Within r2SCAN, SrBaSiO$_4$ (P2$_1$2$_1$2$_1$, orthorhombic) is found to have an α$_e$ of 2.80, an E$_b$ (electron polaron) of 144 meV, a polaron effective mass m*$_p$ (electron) of 0.88 m₀, an α$_h$ of 9.01 and a ⟨ħω_LO⟩ of 49 meV.
Within r2SCAN, HfTi6Sn4 (R-3m) is found to have a Hf-5d N(E$_F$) per eV per Hf atom of 0.53, a Ti-3d N(E$_F$) per eV per Ti atom of 0.84, a Sn-5s N(E$_F$) per eV per Sn atom of 0.010 and a Sn-5p N(E$_F$) per eV per Sn atom of 0.15.